DFT results

With r²SCAN, we obtain for monoclinic ordered Ta0.5Nb0.5Ge2 (space group C2/m) a reflectance (450 nm) of 57 %, a reflectance (550 nm) of 53 %, a reflectance (633 nm) of 52 % and a reflectance (650 nm) of 53 %.

Calculations on monoclinic AgBi2TeO8 (space group C2/m) with r²SCAN yield a reflectance (450 nm) of 15 %, a reflectance (550 nm) of 18 %, a reflectance (633 nm) of 17 % and a reflectance (650 nm) of 18 %.

With r²SCAN, we obtain for tetragonal Sc3Au2Ga (space group P4/mmm) a reflectance (450 nm) of 42 %, a reflectance (550 nm) of 47 %, a reflectance (633 nm) of 53 % and a reflectance (650 nm) of 53 %.

With r²SCAN, we obtain for tetragonal YMg4Pd2 (space group P42/mnm) a reflectance (450 nm) of 58 %, a reflectance (550 nm) of 74 %, a reflectance (633 nm) of 77 % and a reflectance (650 nm) of 77 %.

With r²SCAN, we obtain for orthorhombic Ca3Ni3Cu (space group Cmcm) a reflectance (450 nm) of 51 %, a reflectance (550 nm) of 52 %, a reflectance (633 nm) of 52 % and a reflectance (650 nm) of 51 %.

With r²SCAN, we obtain for tetragonal Ru2GaAs (space group P4/mmm) a reflectance (450 nm) of 56 %, a reflectance (550 nm) of 52 %, a reflectance (633 nm) of 45 % and a reflectance (650 nm) of 44 %.

With r²SCAN, we obtain for tetragonal La2Pd5Sn2 (space group P4/mmm) a reflectance (450 nm) of 46 %, a reflectance (550 nm) of 48 %, a reflectance (633 nm) of 55 % and a reflectance (650 nm) of 55 %.

With r²SCAN, we obtain for orthorhombic Sc5MgNi6 (space group Immm) a reflectance (450 nm) of 37 %, a reflectance (550 nm) of 35 %, a reflectance (633 nm) of 46 % and a reflectance (650 nm) of 48 %.

With r²SCAN, we obtain for hexagonal AgNiSe2 (space group P63/mmc) a reflectance (450 nm) of 41 %, a reflectance (550 nm) of 41 %, a reflectance (633 nm) of 38 % and a reflectance (650 nm) of 35 %.

Calculations on orthorhombic Y2PdSe (space group Cmcm) with r²SCAN yield a reflectance (450 nm) of 29 %, a reflectance (550 nm) of 41 %, a reflectance (633 nm) of 42 % and a reflectance (650 nm) of 43 %.

With r²SCAN, we obtain for orthorhombic Hf2RuSi2 (space group Immm) a reflectance (450 nm) of 43 %, a reflectance (550 nm) of 52 %, a reflectance (633 nm) of 55 % and a reflectance (650 nm) of 56 %.

With r²SCAN, we obtain for Ta2MnB2 (space group Immm) a reflectance (450 nm) of 45 %, a reflectance (550 nm) of 52 %, a reflectance (633 nm) of 55 % and a reflectance (650 nm) of 56 %.

Calculations on Ca3CuGa3Ge2 (space group P-62m) with r²SCAN yield a reflectance (450 nm) of 56 %, a reflectance (550 nm) of 64 %, a reflectance (633 nm) of 60 % and a reflectance (650 nm) of 57 %.

Calculations on orthorhombic BaCa2Si6 (space group Immm) with r²SCAN yield a reflectance (450 nm) of 39 %, a reflectance (550 nm) of 41 %, a reflectance (633 nm) of 42 % and a reflectance (650 nm) of 42 %.

Calculations on V2RuC (space group R-3m) with r²SCAN yield a reflectance (450 nm) of 61 %, a reflectance (550 nm) of 63 %, a reflectance (633 nm) of 64 % and a reflectance (650 nm) of 65 %.

With r²SCAN, we obtain for tetragonal YRuIr2B (space group P4/mmm) a reflectance (450 nm) of 51 %, a reflectance (550 nm) of 49 %, a reflectance (633 nm) of 44 % and a reflectance (650 nm) of 44 %.

Calculations on La5Sn3P (space group P63/mcm) with r²SCAN yield a reflectance (450 nm) of 42 %, a reflectance (550 nm) of 47 %, a reflectance (633 nm) of 45 % and a reflectance (650 nm) of 44 %.

Calculations on Ta3GaC (space group Cmcm) with r²SCAN yield a reflectance (450 nm) of 46 %, a reflectance (550 nm) of 51 %, a reflectance (633 nm) of 54 % and a reflectance (650 nm) of 55 %.

With r²SCAN, we obtain for orthorhombic Zr4RhN2 (space group Cmcm) a reflectance (450 nm) of 40 %, a reflectance (550 nm) of 49 %, a reflectance (633 nm) of 55 % and a reflectance (650 nm) of 57 %.

Calculations on hexagonal RbCr3F9 (space group P6/mmm) with r2SCAN+U yield a reflectance (450 nm) of 3 %, a reflectance (550 nm) of 24 %, a reflectance (633 nm) of 31 % and a reflectance (650 nm) of 31 %.

With r²SCAN, we obtain for orthorhombic SrGe (space group Pnma) a reflectance (450 nm) of 40 %, a reflectance (550 nm) of 47 %, a reflectance (633 nm) of 42 % and a reflectance (650 nm) of 41 %.

Calculations on LaPd2Zn5 (space group Immm) with r²SCAN yield a reflectance (450 nm) of 64 %, a reflectance (550 nm) of 73 %, a reflectance (633 nm) of 77 % and a reflectance (650 nm) of 77 %.

Calculations on monoclinic CrCl2F4 (space group C2/m) with r2SCAN+rVV10 yield a reflectance (450 nm) of 15 %, a reflectance (550 nm) of 12 %, a reflectance (633 nm) of 33 % and a reflectance (650 nm) of 34 %.

Calculations on monoclinic AgCoSe2 (space group C2/m) with r²SCAN yield a reflectance (450 nm) of 36 %, a reflectance (550 nm) of 46 %, a reflectance (633 nm) of 44 % and a reflectance (650 nm) of 44 %.

Calculations on orthorhombic Ca2Pd4Sn3 (space group Cmce) with r²SCAN yield a reflectance (450 nm) of 43 %, a reflectance (550 nm) of 58 %, a reflectance (633 nm) of 66 % and a reflectance (650 nm) of 67 %.

With r²SCAN, we obtain for Ag2Zn5Al (space group Pbam) a reflectance (450 nm) of 78 %, a reflectance (550 nm) of 85 %, a reflectance (633 nm) of 86 % and a reflectance (650 nm) of 86 %.

With r²SCAN, we obtain for tetragonal Zr2CuIn (space group P4/mmm) a reflectance (450 nm) of 43 %, a reflectance (550 nm) of 47 %, a reflectance (633 nm) of 50 % and a reflectance (650 nm) of 52 %.

Calculations on tetragonal La2Ir3PdGe4 (space group P-4m2) with r²SCAN yield a reflectance (450 nm) of 40 %, a reflectance (550 nm) of 45 %, a reflectance (633 nm) of 50 % and a reflectance (650 nm) of 52 %.

Calculations on tetragonal Ba2Ga3Al4Ge (space group P-4m2) with r²SCAN yield a reflectance (450 nm) of 62 %, a reflectance (550 nm) of 60 %, a reflectance (633 nm) of 57 % and a reflectance (650 nm) of 56 %.

With r²SCAN, we obtain for tetragonal BaMgIrGa2 (space group P4/mmm) a reflectance (450 nm) of 45 %, a reflectance (550 nm) of 43 %, a reflectance (633 nm) of 41 % and a reflectance (650 nm) of 41 %.

Calculations on orthorhombic Ti2NbSi6 (space group C222) with r²SCAN yield a reflectance (450 nm) of 47 %, a reflectance (550 nm) of 48 %, a reflectance (633 nm) of 46 % and a reflectance (650 nm) of 46 %.

With r²SCAN, we obtain for orthorhombic V6Si5 (space group Ibam) a reflectance (450 nm) of 49 %, a reflectance (550 nm) of 52 %, a reflectance (633 nm) of 53 % and a reflectance (650 nm) of 53 %.